DFT results

| Formula | Space group | System | Functional | Remark | Result |
|---|---|---|---|---|---|
| Cr2PtB2 | Immm | - | DFT-r2SCAN | not the ground state; doubtful | formation energy from the elements -0.11 eV per atom |
| Na3TcF8 | Pm-3m | - | DFT-r2SCAN | - | total magnetic moment per atom 0.00 Bohr magnetons per atom |
| KCa(NH2)3 | P2_1/c | - | DFT-r2SCAN | - | phonon cut-off frequency ν_max 3481 cm⁻¹; centroid of the phonon DOS 982 cm⁻¹; Debye temperature from the first moment of the phonon density of states 1884 K; largest phonon band gap 1813 cm⁻¹; zero-point energy 182.7 meV atom⁻¹; mass-specific isochoric heat capacity at 298 K 1.29 J/g·K |
| rhodochrosite (MnCO3) | - | -2% uniaxial strain along [0001] | DFT (LDA) | doubtful | directional harmonic mean hole mass ⟨1/m_h*⟩⁻¹ 2.839 m0 |
| Ge5Si3 | Cm | -2% biaxial strain in the (010) plane | PET-OMat-S (machine-learned potential) | - | minimum optical phonon frequency ω_min at the Γ point (imaginary modes negative) 63.89 cm⁻¹ |
| Ca3Au2Zn2Sb4 | P-3m1 | - | OFR2 | doubtful: it includes the strain energy of another functional's geometry | formation energy from the elements -0.67 eV per atom |
| amorphous Al0.6B0.4O1.5 on GaN | - | - | dielectric-dependent PBE0 | a learned potential made the glass | calculated E_g,ins 8.324 eV |
| NaMo3O8 | C2/m | - | r2SCAN+U | - | total magnetic moment per atom 0.00 Bohr magnetons per atom |
| Ti5MoGa2 | P-4m2 | - | DFT-r2SCAN | - | C_abs/V of a small sphere in water (400–700 nm) 14 μm²/μm³; C_abs/V of a small sphere in water (700–1350 nm) 4.4 μm²/μm³ |
| BaMn(SeO4)2 | R-3 | - | DFT-HSE06 | - | high-frequency dielectric constant ε_∞ 3.00; optical refractive index 1.73; birefringence Δn 0.041; sub-bandgap reflectance 0.072; electronic polarizability α_e 16.3 Å³ per formula unit |
| Mg2Hf3Zn2 | Cmmm | - | DFT-r2SCAN | - | position of the reflectivity dip 550 nm; dip reflectivity R_dip 64 % |
| Ca2CuRh3O8 | Cm | - | DFT-r2SCAN | - | electron band mass 7.80 m0 |
| GaAs(001) with a ScPt3 overlayer | - | - | r2SCAN with HSE06 band edges | this method failed its lab check | electron injection barrier 0.23 eV; hole injection barrier 1.00 eV |
| Y4IrSe2S | Imma | - | DFT-r2SCAN | - | formation energy from the elements -1.81 eV per atom |
| Sr2CoO4 | Cmce | - | r2SCAN+U | - | θ_CW 290 K |
| cotunnite HfO2 | Pnma | interstitial O | r2SCAN with HSE06 band edges | - | number of unpaired electrons in the +2 charge state 0.00; number of unpaired electrons in the +1 charge state 1; number of unpaired electrons in the 0 charge state 0.00; number of unpaired electrons in the -2 charge state 0.00 |